First-principles data

## hexagonal ScCo₅ (P6/mmm)
DFT-r2SCAN results
volume of the unit cell: 77.64 Å³
number of formula units Z: 1
volume per atom: 12.94 Å³

## orthorhombic LaPdSi₂ (Cmcm)
PET-OMat-S (machine-learned potential) results
volume of the unit cell: 317.3 Å³
number of atoms in the cell: 16

## Pt5GaP (P4/mmm)
SevenNet-l3i5 (machine-learned potential) results
volume of the unit cell: 108.4 Å³
number of atoms in the cell: 7

## CoSn-type RhPb
PBE+D3 results
volume of the unit cell: 125.1 Å³
number of formula units Z: 3

## monoclinic Na₂PtH₂F₈ (C2/m)
DFT-r2SCAN results
volume of the unit cell: 296.7 Å³
number of formula units Z: 2

## WMoGeSi3 (P4mm)
DFT-r2SCAN results
volume of the unit cell: 82.90 Å³
number of atoms in the cell: 6

## tetragonal TaNbSn₄ (I422)
DFT-r2SCAN results
volume of the unit cell: 268.5 Å³
number of formula units Z: 2

## tetragonal CmIr₃P (I4mm)
DFT-r2SCAN results
volume of the unit cell: 168.7 Å³
number of atoms in the cell: 10

## orthorhombic BaLa₃Cr₃TiO₁₂ (Pmmm)
r2SCAN+U results
volume of the unit cell (20 atoms): 238.6 Å³
volume per atom: 11.93 Å³

## Ni12Sn3Si (P4/mmm)
DFT-r2SCAN results
volume of the unit cell: 192.2 Å³
number of atoms in the cell: 16

## monoclinic Li₅AuO₄ (C2/m)
DFT-PBEsol results
volume of the unit cell: 202.5 Å³
number of formula units Z: 2

## tetragonal KAuTe₂ (P4/mbm)
r2SCAN+rVV10 results
volume of the unit cell (8 atoms): 261.4 Å³

## rhombohedral LiYZrON₂ (R3m)
r2SCAN+rVV10 results
volume of the unit cell (hexagonal axes): 231.1 Å³
number of atoms in the cell: 18
volume per atom: 12.84 Å³

## Ga2SiTe (I-42d)
PET-OMAD-S (machine-learned potential) results
volume of the unit cell (Z = 4): 406.1 Å³

## rhombohedral ordered Cd₀.₇₅Hg₀.₂₅S₀.₂₅Te₀.₇₅ (R3m)
Stillinger-Weber (force field) results
volume of the unit cell (hexagonal axes, 24 atoms): 755.3 Å³
volume per atom: 31.47 Å³

## orthorhombic ordered Sn₀.₂₅Ge₀.₇₅O₂ (Immm)
optB88-vdW results
volume of the unit cell (24 atoms): 252.5 Å³